| Formula | Space group | Functional | Remark | Result |
|---|---|---|---|---|
| RbNa$_4$Hf$_3$Ti$_4$Te$_{14}$ | P-3m1, No. 164 | r²SCAN | the magnetic order is undecided | net magnetic moment 0.35 μB per formula unit |
| Ba$_2$GeS$_4$ | Pnma, No. 62 | r2SCAN+rVV10 | - | magnetic moment 0.00 μB/formula unit |
| TaW4Ge4 | I4/m | r²SCAN | - | net magnetic moment 0.00 μB per formula unit |
| Tl$_2$Cd$_5$Te$_3$F$_6$ | I-4m2, No. 119 | r2SCAN+rVV10 | - | total magnetic moment 0.00 μB/formula unit |
| CaCu$_2$O$_4$ | P-1, No. 2 | r²SCAN | - | total spin moment 0.00 μB per formula unit |
| CsBH$_4$ | P4$_2$/nmc, No. 137 | r2SCAN+rVV10 | - | total magnetic moment 0.00 μB/formula unit |
| Ba$_3$ReN$_4$H | I4/mcm, No. 140 | r²SCAN | - | total magnetic moment per formula unit 0.00 μB |
| Er$_2$Pt$_2$In | P4/mbm, No. 127 | PBEsol | another spin order may be lower | magnetic moment 5.09 μB per formula unit |
| TiVO$_2$ | Pbcm, No. 57 | r2SCAN+U | - | total spin moment 0.00 μB per formula unit |
| Nb$_2$CSe$_2$ | P-3m1, No. 164 | r2SCAN+rVV10 | - | magnetic moment 0.00 μB per formula unit |
| NdRhSi$_3$ | I4mm, No. 107 | PBEsol+U | other calculations of this phase find no net moment | total spin moment per formula unit 3.06 μB |
| BaCe$_2$Se$_3$ | P-3m1, No. 164 | r²SCAN | other calculations of this phase find no net moment | total spin moment 2.69 μB/formula unit |
| Sc$_3$Zr | Pmm2, No. 25 | r²SCAN | - | net moment per formula unit 0.00 μB |
| KTlIn$_2$Ta$_3$WO$_{12}$ | P-1, No. 2 | r²SCAN | - | net magnetic moment 0.00 μB/formula unit |
| orthorhombic YF$_3$ | Pnma, No. 62 | r²SCAN | - | net magnetic moment per formula unit 0.00 μB |
| HfVS4 | P-4m2 | TPSS | another spin order may be lower | total spin moment per formula unit 1.04 μB |
| Fe2S3 | Cmc21 | r2SCAN+rVV10 | - | magnetic moment 0.00 μB/formula unit |
| Mg2Ir3Zn | P63/mmc | r²SCAN | - | magnetic moment 0.00 μB per formula unit |
| Ba$_2$TiAs$_3$ | Cmcm, No. 63 | r2SCAN+rVV10 | - | total spin moment 0.00 μB per formula unit |
| Ti$_3$VO$_8$ | Cmmm, No. 65 | TPSS | other calculations of this phase find no net moment | total spin moment 1.00 μB per formula unit |
| Sc$_2$InS$_4$ | C2/m, No. 12 | r²SCAN | - | total magnetic moment 0.00 μB/formula unit |
| L12 FePd$_3$ | - | OFR2 | - | total spin moment 4.34 μB per formula unit |
| CdCoF$_4$ | Cmmm, No. 65 | PBEsol | another spin order may be lower | total spin moment 3.0 μB per formula unit |
| LaNb$_8$O$_{14}$ | Pbam, No. 55 | r²SCAN | - | net magnetic moment 0.00 μB/formula unit |